Computed values

Within HSE06, NbRuZn (space group P63/mmc) is found to have a wavenumber of the lowest-lying optical phonon at the Brillouin zone centre (negative if imaginary) of -203.6 cm^-1. Within HSE06, RbNaZnO2 (space group C2/c) (on the lattice of KNaZnO2) is found to have a theoretical E_gap of 3.60 eV.